compound & symmetry & functional & average Sb-site bond length (first coordination sphere) [Å] \\
\hline
Sb$_7$O$_5$F$_{11}$ & C2 & GGA-PBEsol & 2.383 \\